1. Ir₃PtGe₄ (No. 6): DFT-r2SCAN real dielectric function ε1(633 nm) 11, Im(ε) at 633 nm 17
2. FeNi₂Zn (No. 65): DFT-r2SCAN real dielectric function ε1(633 nm) 0.06, Im(ε) at 633 nm 20
3. Sc₃Pd₂Zn₃ (No. 189): DFT-r2SCAN real dielectric function ε1(633 nm) -5.6, Im(ε) at 633 nm 15
4. Mg2TaNb3N6 (C2/m): DFT-r2SCAN real dielectric function ε1(633 nm) -1.0, Im(ε) at 633 nm 18